compound  space group  functional  N(E<sub>F</sub>) [per eV per atom]
AlAu<sub>4</sub>La  Cmmm, No. 65  DFT (r2SCAN)  0.41
Mg<sub>23</sub>Th<sub>6</sub>  Fm-3m, No. 225  DFT (r2SCAN)  0.73
GaLa<sub>2</sub>Rh<sub>2</sub>  Cmce, No. 64  DFT (r2SCAN)  0.84
AgIn<sub>4</sub>Ni  P4/mmm, No. 123  DFT (r2SCAN)  0.36
Sr2Pd6GeSb  C2/m  DFT (r2SCAN)  0.42
CeMg<sub>2</sub>Ni<sub>9</sub>  R-3m, No. 166  DFT (r2SCAN)  0.74
AgPRhSr  P4/nmm, No. 129  DFT (r2SCAN)  0.35
Co<sub>2</sub>NZr<sub>6</sub>  P2<sub>1</sub>/c, No. 14  DFT (r2SCAN)  0.75